First-principles data

r2SCAN meta-GGA gives Co3Al2 intermetallic (R-3m, rhombohedral) ([0001] axis strained uniaxially by +0.8%) a mean transverse strain of -0.080 %.